First-principles data

## X2-YSO, fluorine incorporated on the oxygen sublattice (F$_{\mathrm{O}}$), site 8f at 0.09 0.5 0.14
r²SCAN with HSE06 band edges results
(+/−) CTL above the VBM: 4.92 eV
(+/−) CTL below the CBM: 1.59 eV

## ThOSe (P4/nmm), interstitial H
DD-RSH-CAM results
(+/−) CTL above the VBM: 1.47 eV
(+/−) CTL below the CBM: 0.30 eV

## Ba$_{2}$CaBi$_{2}$ (#36), cobalt incorporated on the calcium sublattice (Co$_{\mathrm{Ca}}$)
r²SCAN+rVV10 with HSE06 band edges results
(+/0) CTL above the VBM: 0.07 eV
(+/0) CTL below the CBM: 1.29 eV
(0/−) CTL above the VBM: 0.81 eV
(0/−) CTL below the CBM: 0.55 eV

## 3C-SiC (F-43m), Er on C's site
DD-RSH-CAM results
remark: further charges may be stable; 4f levels left out
(3+/2+) CTL above the VBM: 1.21 eV
(3+/2+) CTL below the CBM: 1.24 eV
(2+/+) CTL above the VBM: 1.78 eV
(2+/+) CTL below the CBM: 0.67 eV
(+/0) CTL above the VBM: 1.98 eV
(+/0) CTL below the CBM: 0.48 eV
experiment: SiC (4H, P63mc): defect level above the valence band = 0.75 eV (for Er, donor, DLTS); SiC (6H, P63mc): defect level above the valence band = 0.78 eV (for Er, donor, DLTS)

## wurtzite AlN (P63mc), C on N's site next to Li on Al's site
hybrid DFT (HSE06) results
remark: C_N–Li_Al(+3) can rearrange into a lower defect; C_N–Li_Al(+2) has rearranged away from the named sites; C_N–Li_Al can rearrange into a lower defect
(3+/2+) CTL above the VBM: 1.17 eV
(3+/2+) CTL below the CBM: 4.43 eV

## Li$_{6}$NBr$_{3}$ (#73), bromine-site vacancy (V$_{\mathrm{Br}}$), site 8d at 0.25 0.23 0
r²SCAN with HSE06 band edges results
(+/0) CTL above the VBM: 2.37 eV
(+/0) CTL below the CBM: 1.12 eV
(0/−) CTL above the VBM: 3.10 eV
(0/−) CTL below the CBM: 0.38 eV

## α-quartz silica (#154), magnesium-arsenic pair (Mg$_{\mathrm{Si}}$–As$_{\mathrm{Si}}$)
hybrid DFT (HSE06) results
remark: the host may rearrange around As_Si–Mg_Si(+2); the host may rearrange around As_Si–Mg_Si(+1)
(2+/+) CTL above the VBM: 0.60 eV
(2+/+) CTL below the CBM: 7.18 eV

## orthorhombic ruthenium sesquisilicide, aluminum incorporated on the silicon sublattice (Al$_{\mathrm{Si}}$), site 8d at 0.18 0.06 0.59
r²SCAN with HSE06 band edges results
(0/−) CTL above the VBM: 0.00 eV
(0/−) CTL below the CBM: 1.09 eV

## AgHg2AlTe4 (I-42m), F on Te's site
hybrid DFT (HSE06) results
remark: further charges may be stable
(+/−) CTL above the VBM: 0.92 eV
(+/−) CTL below the CBM: 0.05 eV

## W$_2$CuYO$_8$ (P-1), Co replacing Cu (Co$_{\mathrm{Cu}}$)
hybrid DFT (HSE06) results
remark: further charges may be stable
(+/0) CTL above the VBM: 1.81 eV
(+/0) CTL below the CBM: 0.55 eV

## CaY$_{2}$ZrO$_{6}$ (#146), cobalt incorporated on the zirconium sublattice (Co$_{\mathrm{Zr}}$)
hybrid DFT (HSE06) results
remark: further charges may be stable
(−/2−) CTL above the VBM: 2.76 eV
(−/2−) CTL below the CBM: 3.47 eV
(2−/3−) CTL above the VBM: 5.83 eV
(2−/3−) CTL below the CBM: 0.40 eV

## 2H-tungsten diselenide, lithium interstitial (Li$_{\mathrm{i}}$)
hybrid DFT (HSE06) results
(+/0) CTL above the VBM: 1.46 eV
(+/0) CTL below the CBM: 0.06 eV